Br₃Cl₂GeIRb₂ (No. 1) / PBE0 (remark: doubtful: it includes the strain energy of another functional's geometry) / energy difference ΔE with respect to the Cm arrangement having 60% dissimilar-atom pairs 5.287 meV atom⁻¹